PET-OMAD-S (machine-learned potential) predicts that Y<sub>2</sub>AgSi in Fm-3m has a wavenumber of the lowest-lying optical phonon at the Brillouin zone centre (negative if imaginary) of 106.8 1/cm, a direction-averaged CLTE at 300 K of 12.38 ppm/K, a Grüneisen parameter at 300 K of 1.600, a constant-pressure heat capacity at 300 K of 97.16 J/(mol K) and a standard entropy at 298.15 K of 156.12 J/(mol K).
DFT-r2SCAN predicts that ScIn<sub>3</sub>S<sub>6</sub> in P2<sub>1</sub>/m has a heat capacity at constant volume (50 K) of 64 J/(mol K), a heat capacity at constant volume (100 K) of 140 J/(mol K), a heat capacity at constant volume (200 K) of 209 J/(mol K), a heat capacity at constant volume (298 K) of 229 J/(mol K), a heat capacity at constant volume (600 K) of 244 J/(mol K) and a heat capacity at constant volume (1000 K) of 248 J/(mol K).
DFT-r2SCAN predicts that Y<sub>6</sub>ZrS<sub>8</sub> in Fm-3m has an energy above hull (E<sub>hull</sub>) of 40 meV/atom, an E<sub>coh</sub> of 5.85 eV atom⁻¹, a DOS at the Fermi level of 0.43 per eV per atom, a γ<sub>band</sub> of 15.3 mJ/(mol K²) and a density ρ of 4.45 g/cm³.
PBEsol+DMFT predicts that Zr<sub>4</sub>GaCo in I422 has an electronic specific heat coefficient of 13.914 mJ/(mol K²).